{"compound": "Ga3AlP3Sb", "space_group": "R3m, no. 160", "method": "PET-OMat-S (machine-learned potential)", "lowest optical phonon at the zone centre (negative if imaginary) [cm⁻¹]": 50.63, "mean lattice thermal conductivity at 300 K [W/(m K)]": 16.69, "lattice thermal conductivity across the c axis at 300 K [W/(m K)]": 19.55, "lattice thermal conductivity along the c axis at 300 K [W/(m K)]": 10.96, "mean lattice thermal conductivity at 300 K with a single isotope of each element [W/(m K)]": 17.10}
{"compound": "thortveitite (scandium disilicate)", "space_group": "C2/m, no. 12", "system": "+1.2% biaxial strain in the (001) plane", "method": "DFT (PBEsol)", "lowest optical phonon at the zone centre (negative if imaginary) [cm⁻¹]": 134.9, "mean electronic relative permittivity": 3.602, "long-wavelength refractive index (mean over directions)": 1.898, "measured": "unstrained Sc2Si2O7 (thortveitite, C2/m): refractive index 1.809 (single crystal, at 589 nm, greatest principal value)"}